{"formula": "monoclinic Sn6Te5Se", "sg": "C2/m, no. 12", "xc": "SevenNet-0 (machine-learned potential)", "volume of the unit cell [Å³]": 768.8, "number of formula units Z": 2, "volume per atom [Å³]": 32.03}
{"formula": "tetragonal ZrCuLaN2", "sg": "P4/nmm, no. 129", "xc": "DFT-r2SCAN", "volume of the unit cell [Å³]": 152.6, "number of atoms in the cell": 10}
{"formula": "orthorhombic CsPS3", "sg": "Immm, no. 71", "xc": "MS1", "unit cell volume [Å³]": 676.1, "number of atoms in the cell": 20, "volume per atom [Å³]": 33.80}
{"formula": "rhombohedral Sb4GaN5", "sg": "R3m, no. 160", "xc": "PET-MAD-S 1.6 (machine-learned potential)", "remark": "doubtful: it relaxed to a cell whose proportions differ from the given one's by over 8%", "conventional cell volume (hexagonal axes, 30 atoms) [Å³]": 604.8}
{"formula": "tetragonal AgCu7", "sg": "P4/mmm, no. 123", "xc": "DFT-r2SCAN", "volume of the unit cell (8 atoms) [Å³]": 97.60}
{"formula": "monoclinic Zr2As3NS12", "sg": "Pm, no. 6", "xc": "DFT-r2SCAN", "unit cell volume [Å³]": 455.5, "number of formula units Z": 1}
{"formula": "C3H9Cl3N2Si", "sg": "P21/c", "xc": "r2SCAN+rVV10", "volume of the unit cell [Å³]": 851.0, "number of atoms in the cell": 72}
{"formula": "monoclinic GaBaH5", "sg": "P21, no. 4", "xc": "DFT (LDA)", "remark": "doubtful: this method may have relaxed the cell to another structure than the given one", "volume of the conventional unit cell [Å³]": 171.2, "number of formula units Z": 2, "volume per atom [Å³]": 12.23}
{"formula": "orthorhombic InMgCa", "sg": "Pnma, no. 62", "xc": "MACE-MPA-0 (machine-learned potential)", "cell volume V [Å³]": 336.5, "number of atoms in the cell": 12}
{"formula": "LaRuIrAsP", "sg": "C222", "xc": "PET-MAD-S 1.6 (machine-learned potential)", "volume of the unit cell (Z = 4) [Å³]": 376.0, "volume per atom [Å³]": 18.80}
{"formula": "BeCN2", "sg": "Pnma", "xc": "DFT-r2SCAN", "conventional cell volume [Å³]": 151.4, "number of formula units Z": 4}
{"formula": "orthorhombic Bi2Sr2S7", "sg": "Imma, no. 74", "xc": "MACE-MPA-0 (machine-learned potential)", "cell volume (44 atoms) [Å³]": 1179}
{"formula": "rhombohedral PtK6F12", "sg": "R-3, no. 148", "xc": "DFT-r2SCAN", "unit cell volume (hexagonal axes) [Å³]": 1080, "number of formula units Z": 3}
{"formula": "tetragonal Mg2Na3H7", "sg": "I4/mmm, no. 139", "xc": "DFT-r2SCAN", "volume of the conventional unit cell (24 atoms) [Å³]": 283.7, "volume per atom [Å³]": 11.82}
{"formula": "NiAs-type chromium monoantimonide", "xc": "DFT-PBE", "unit cell volume [Å³]": 81.41, "number of atoms in the cell": 4, "volume per atom [Å³]": 20.35}
{"formula": "orthorhombic ZrCr2O8", "sg": "Pmn21, no. 31", "xc": "DFT-r2SCAN", "cell volume V (Z = 2) [Å³]": 381.5, "volume per atom [Å³]": 17.34}